DFT results

SrIn4Ga3 in P4/mmm by DFT-r2SCAN -> atomization energy per atom 2.74 eV/atom, N(E$_F$) 0.29 per eV per atom, γ$_{band}$ 5.44 mJ/(mol K²), ρ$_{calc}$ 6.28 g/cm3
In$_{15}$Mg$_4$Sn in P4/mmm by DFT-r2SCAN -> atomization energy per atom 2.34 eV/atom, N(E$_F$) 0.36 per eV per atom, γ$_{band}$ 17.0 mJ/(mol K²), ρ$_{calc}$ 6.49 g/cm3, ΔH$_f$ (incl. SOC) -0.040 eV/atom
GaMn$_3$Ti$_4$ in P4/mmm by DFT-r2SCAN -> atomization energy per atom 4.16 eV/atom, N(E$_F$) 0.49 per eV per atom, γ$_{band}$ 9.36 mJ/(mol K²), ρ$_{calc}$ 6.27 g/cm3
In5Ga6 in C2/m by DFT-r2SCAN -> atomization energy per atom 2.57 eV/atom, N(E$_F$) 0.40 per eV per atom, γ$_{band}$ 10.3 mJ/(mol K²), ρ$_{calc}$ 6.78 g/cm3